Simulation summary

Mg2Zn3Se4Te (Imm2), at 6 GPa | PBEsol | ε(0): 8.6
Ag3Au4Ga (Immm) | r²SCAN | interband ε<sub>2</sub> averaged over 800–2500 nm: 35
zinc blende beryllium polonide | r2SCAN+rVV10 | volume: 25.0 Å3/atom
MgCdTeSe (No. 9) | r2SCAN+rVV10 and r2SCAN | Fröhlich coupling constant α for electrons: 0.542 | polaron binding energy E<sub>pol</sub> (electron): 15 meV | conduction-band polaron mass: 0.18 m₀ | Fröhlich coupling constant α for holes: 1.07 | polaronic binding energy of a hole: 30 meV | mean longitudinal optical phonon energy: 27 meV
CaGeF<sub>4</sub> (No. 38) | r²SCAN | a-axis hole mass m<sub>h</sub>,a: 1.9 m₀ | hole effective mass along c: 4.6 m₀ | hole effective mass along [010]: 5.3 m₀
Na<sub>5</sub>UO<sub>5</sub> (No. 12) | r2SCAN+U | energy above the convex hull: 0.0 meV per atom | crystallographic density D<sub>x</sub>: 4.59 g/cm3
sulvanite Cu<sub>3</sub>NbTe<sub>4</sub> | r2SCAN+rVV10 | V<sub>zz</sub>(Cu): -1.96 ×10²¹ V/m² | η of the EFG at Cu: 0.00 | Cu NQCC (absolute value): 10.4 MHz | highest Cu NQR frequency: 5.22 MHz | V<sub>zz</sub>(Nb): 0.00 ×10²¹ V/m² | V<sub>zz</sub>(Te): -11.7 ×10²¹ V/m²
Ga<sub>4</sub>SnS<sub>7</sub> (No. 7) | rev-vdW-DF2 | formation energy per atom: -0.69 eV atom⁻¹
Pd5In (C2/m) | HSE06 | formation energy per atom: -0.46 eV atom⁻¹
LaAuZn2Sn (I4mm), on the lattice of SrAuZn2Sn | vdW-DF3-opt1 | D(E) averaged from about 0.2 eV below to about 0.2 eV above E<sub>F</sub>: 0.417 states/eV per atom
Bi<sub>2</sub>SeS<sub>2</sub> (No. 71) | r2SCAN + SOC (remark: The undoped crystal's own electrons and holes change the coefficient by 10 μV/K or more up to 10¹⁹ per cm³ at 600 K and up to 10²⁰ at 900 K, and the second set's often at heavier doping and lower temperature too. Those values, of which some even have their sign reversed, hang on the gap, and on giving electrons and holes the same relaxation time. r2SCAN usually makes a gap too narrow. HSE06 gives these bands a gap of 0.41 eV) | intrinsic Seebeck coefficient at room temperature: 8 μV/K | intrinsic Seebeck coefficient at 600 K: -43 μV/K | intrinsic Seebeck coefficient at 900 K: -69 μV/K
Ag<sub>2</sub>MgTiSe<sub>4</sub> (0 0 1) (No. 82), top layer half a plane of AgMg, then 2 Se, from the bulk band edges | HSE06 | surface electron affinity χ: 4.89 eV